Simulation summary

Within r2SCAN meta-GGA, RhNiLa2 (space group Fm-3m) is found to have a plasma frequency of 4.95 eV, a √⟨v_F²⟩ of 6.33 ×10⁵ m/s and a ρ_0 × λ of 12.9 ×10⁻¹⁶ Ω m². Within r2SCAN meta-GGA, the fluorine interstitial adjacent to a substitutional arsenic dopant in diamond-cubic germanium (space group Fd-3m) is found to have an association energy for As_Ge^• + F_i′ ⇌ (As_Ge-F_i)^× (positive = bound) of 0.45 eV. Within r2SCAN meta-GGA, Ga6TiSc5 (space group C2/m) is found to have a n(Sc 3d) per atom summed over filled states of 1.9, a centroid of the occupied Sc 3d PDOS (E_F = 0) of -1.80 eV, a n(Ti 3d) per atom summed over filled states of 2.9, a centroid of the occupied Ti 3d PDOS (E_F = 0) of -1.50 eV, a n(Ga 4s) per atom summed over filled states of 1.2 and a centroid of the occupied Ga 4s PDOS (E_F = 0) of -6.62 eV. A (001)-oriented surface of kusachiite (copper bismuthate) (top layer CuO4, then 4 Bi) was studied in r2SCAN meta-GGA, where its bulk CBM minus lowest unoccupied surface-state energy equals 0.39 eV and its mean of the two principal surface stresses (tension positive) equals 0.6 N/m. Within r²SCAN+rVV10, a (100)-oriented surface of Ni2Pt6Nb (space group C2/m) (11.0 Å thin film) is found to have a WF of 5.18 eV. Within MACE-MPA-0 (machine-learned potential), Zn2Ru (space group P4/mmm) is found to have a mean atomic volume of 17.2 A^3/atom. CaZn2P2 (0001) with a t-ZrO2 (100) overlayer was studied in r²SCAN+rVV10, where its ideal work of separation (W_sep) equals 1.23 J/m^2, its shortest distance across the interface equals 2.04 Å and its interface dipole equals -1.26 eV. AgAsO3 (space group R-3) was studied in GGA-PBEsol, where its lowest zone-center optical phonon frequency (negative if imaginary) equals 78.61 cm⁻¹, its mean κ_lat (T = 300 K) equals 2.769 W/m-K, its κ_lat ⊥ c at room temperature equals 3.676 W/m-K, its κ_L along the c axis at room temperature equals 0.956 W/m-K and its lattice thermal conductivity (κ_xx + κ_yy + κ_zz)/3 at room temperature with one isotope per element equals 2.775 W/m-K.